DFT results

compound & symmetry & theory & remark & result \\
\hline
tetragonal RbMnP (rubidium manganese phosphide) & I4/mmm & r²SCAN+rVV10 & - & magnetic moment 0.00 μB/formula unit \\
delafossite AgGaO2 & R-3m & DFT-r2SCAN & - & total spin moment 0.00 μB/formula unit \\
orthorhombic BrPS2Zn4 & Pmn2_1 & DFT-HSE06 & - & magnetic moment 0.00 μB per formula unit \\
tetragonal FeS (iron sulfide) & P4/nmm & DFT-PBE & not the ground state & total magnetization per formula unit 1.35 μB \\
cubic intermetallic V6AuGa & Pm-3 & DFT-r2SCAN & - & total magnetic moment 0.00 μB per formula unit \\
Ge3F8 & C2/m & DFT-r2SCAN & - & total magnetization per formula unit 0.00 μB \\
triclinic As2CrO7Rb & P-1 & r²SCAN+U & - & net magnetic moment 0.00 μB per formula unit \\
monoclinic F5S3Sb & C2 & DFT-r2SCAN & - & magnetic moment 0.00 μB/formula unit \\
orthorhombic NbPt2Rh2VZn2 & C222 & AM05 & - & magnetic moment 0.46 μB/formula unit \\
rhombohedral SrNi4O8 (strontium nickel oxide) & R-3m & r²SCAN+U & - & total magnetic moment 0.00 μB per formula unit \\
tetragonal Ca2NiRh4As3 (calcium nickel rhodium arsenide) & P-4m2 & DFT-r2SCAN & - & net magnetic moment 1.0 μB per formula unit \\
hexagonal Sc2NbAlB8 (scandium niobium aluminum boride) & P6/mmm & DFT-r2SCAN & - & net magnetic moment 0.00 μB per formula unit \\
orthorhombic MnO (manganese oxide) & Cmc2_1 & OFR2 & - & magnetic moment per formula unit 0.00 μB \\
orthorhombic VRuB2 (vanadium ruthenium boride) & Pmc2_1 & DFT-r2SCAN & - & total magnetic moment 0.00 μB per formula unit \\
monoclinic Hf5NbC6 (hafnium niobium carbide) & C2/m & DFT-r2SCAN & - & magnetic moment 0.00 μB/formula unit \\
rhombohedral B4Fe3LaO12 & R32 & DFT-PBE & - & total magnetic moment 0.00 μB/formula unit \\
cubic double perovskite MnO6Sr2W & Fm-3m & DFT-r2SCAN & other calculations of this phase find no net moment & magnetic moment 5.0 μB per formula unit \\
trigonal CMo2N3Ti2 & P3m1 & DFT-PBEsol & another spin order may be lower & magnetic moment 0.82 μB per formula unit \\
cubic AgF (silver fluoride) & Pm-3m & DFT-HSE06 & - & total spin moment 0.00 μB per formula unit \\
ScMnCo2C & P4/mmm & DFT-r2SCAN & other calculations of this phase find no net moment & net moment 3.74 μB/formula unit \\
orthorhombic Ti2Ni3Sb3 (titanium nickel antimonide) & Imm2 & DFT-r2SCAN & - & net moment per formula unit 0.00 μB \\
cubic intermetallic MnAu & Pm-3m & DFT-HSE06 & - & magnetic moment 0.00 μB per formula unit \\
monoclinic W3Mo2CrN6 (tungsten molybdenum chromium nitride) & C2/m & r²SCAN+rVV10 & another spin order may be lower & magnetic moment 2.39 μB/formula unit \\
hexagonal La3Cu2Ge4 (lanthanum copper germanide) & P-62m & DFT-r2SCAN & - & magnetic moment per formula unit 0.94 μB \\
CaPbGeO5 & C2/c & DFT-r2SCAN & - & total magnetic moment per formula unit 0.00 μB \\
rhombohedral Cs3F12IP2 & R-3c & r²SCAN+rVV10 & - & magnetic moment 0.00 μB/formula unit \\
hexagonal V2Os7C (vanadium osmium carbide) & P6_3/mmc & DFT-r2SCAN & - & total spin moment 0.00 μB/formula unit \\
orthorhombic intermetallic MnNi2 & Pnma & DFT-r2SCAN & - & total magnetization per formula unit 5.06 μB \\
tetragonal InGaAl2Sb4 (indium gallium aluminum antimonide) & I-4 & DFT-r2SCAN & - & M_tot 0.00 μB per formula unit \\
tetragonal intermetallic Sc2ZnGa & I4/mmm & DFT-r2SCAN & - & total magnetization per formula unit 0.00 μB \\
monoclinic Y2CuSi (yttrium copper silicide) & P2_1/m & DFT-r2SCAN & - & magnetic moment per formula unit 0.87 μB \\
trigonal Co3Al2Si (cobalt aluminum silicide) & P-3m1 & DFT-r2SCAN & - & total magnetic moment 1.47 μB/formula unit \\